First-principles data

FeLaO6RuSr (Pc, monoclinic) by r²SCAN+U => m*_DOS (electrons) 6.3 m0, effective conduction band density of states (300 K) 4e+20 per cm³, energy offset of the next same-spin conduction band 0.00 eV, m_h* 3.3 m0, m_dh* 6.9 m0, effective density of states in the valence band at 300 K 4.5e+20 per cm³